DFT results

r²SCAN gives Ag2PbSnF8 [P2/m] a nearest-neighbour bond length d(Sn–F) of 1.97 Å, a nearest-neighbour bond length d(Ag–F) of 2.38 Å and a nearest-neighbour bond length d(Pb–F) of 2.46 Å. r²SCAN+rVV10 shifted to the HSE06 gap predicts that BaCdP (barium cadmium phosphide) [#12] has a RI at 589 nm (4° from the c axis) of 3.67, a refractive index n for 589 nm light polarised nearly normal to the b–c plane of 4.27 and a b-axis refractive index at 589 nm of 4.39. r²SCAN predicts that Ti$_{3}$SbN [#221] has a net spin moment of 0.59 μB/atom. r²SCAN+rVV10 gives glassy Sn$_{0.77}$Ga$_{0.13}$Si$_{0.1}$O$_{1.935}$ (remark: a learned potential made the glass) a mass density of 6.097 g/cc, a Young's modulus (Y) of 123 GPa, a mean cationic coordination number ⟨CN⟩ of 5.59, an average nearest-neighbor bond length of 2.016 Å and a formation energy per atom (E$_{form}$) of -1.88 eV per atom. HSE06 gives Mg on the Sc site ($\mathrm{Mg_{Sc}}$) in ScAsS$_{3}$ [#62] a (+/-) transition level above the valence band of 0.55 eV and a (+/-) transition level below the conduction band of 1.04 eV. LDA predicts that Si on the P site ($\mathrm{Si_{P}}$) in In$_{4}$N$_{2}$PAs [#111] (sublattice concentration 1/4) (remark: doubtful: it includes the strain energy of another functional's geometry) has a substitution energy E$_{sub}$ of 1.54 eV. r²SCAN gives MnAu8Al2 [P-1] a ρ × λ (worst axis) of 18.0 ×10⁻¹⁶ Ω m² and a spin polarization of the current of 5 %. r²SCAN gives Zr$_{2}$Mo$_{2}$CN$_{3}$ [#65] a formation energy from the elements of -0.90 eV per atom. r²SCAN predicts that Zr$_{6}$RuAs$_{2}$ (zirconium ruthenium arsenide) [#189] has a Fermi-level DOS projected onto Zr 4d orbitals (per eV per Zr atom) of 1.20, a Fermi-level DOS projected onto Ru 4d orbitals (per eV per Ru atom) of 0.83, a Fermi-level DOS projected onto As 4s orbitals (per eV per As atom) of 0.013 and a Fermi-level DOS projected onto As 4p orbitals (per eV per As atom) of 0.10. r²SCAN predicts that the (1 1 0) surface plane of Sr-Mg compound SrMg$_{4}$ [#87] (t$_{film}$ = 5.1 Å) has an average distance from each atom to its closest neighbor of 3.158 Å, a film thickness (nucleus to nucleus) of 3.063 Å and a minimum interatomic distance of 3.063 Å. r²SCAN+rVV10 gives Cs$_{2}$Mn$_{3}$Se$_{4}$ (cesium manganese selenide) [#72] a m$_{e}$* of 3.40 mₑ. r²SCAN+U predicts that ZnMn$_{4}$O$_{8}$ (zinc manganese oxide) [#166] has a formation energy relative to the convex hull of 102 meV per atom and a ρ of 4.65 g/cc. r²SCAN with HSE06 band edges gives N on the S site ($\mathrm{N_{S}}$) in ZnSc$_{2}$S$_{4}$ thiospinel a (+/-) transition level above the valence band of 0.23 eV and a (+/-) transition level below the conduction band of 1.34 eV. r²SCAN+rVV10 gives Zn3CsI7 [P3m1] an average volume per atom of 38.6 A^3/atom. r²SCAN predicts that K$_{2}$CaZr$_{3}$O$_{8}$ (potassium calcium zirconium oxide) [#160] has an average volume per atom of 17.2 A^3/atom. HSE06 with spin-orbit coupling where it matters, averaged at 300 K, over all directions predicts that 24R-SiC [R3m] has an average hole effective mass (HSE06) of 1.28 mₑ. As measured, SiC (6H, P63mc) has a hole mass of 1 m_e (p-type, Hall measurements).